First-principles data

Calculations on tetragonal WVTa$_4$ [P4mm, #99] with PBEsol (remark: doubtful) yield a relative energy vs. Pmmm ordering of -1.046 meV/atom.